Within derived from AMSET without the carriers' screening of phonons (r²SCAN's bands fitted to HSE06's, with spin-orbit coupling), and from the phonons' Boltzmann equation (r²SCAN), ordered ZnSn$_{0.5}$Ge$_{0.5}$P$_2$ (No. 82) is found to have a figure of merit zT at 600 K and optimal hole doping, with κ$_l$ scaled from its 300 K value of 0.195. CaZrN$_2$ (No. 166) was studied in derived from AMSET without the carriers' screening of phonons (r²SCAN's bands fitted to HSE06's, with spin-orbit coupling), and from the phonons' Boltzmann equation (r²SCAN), where its figure of merit zT at 600 K and optimal hole doping, with κ$_l$ scaled from its 300 K value equals 0.066.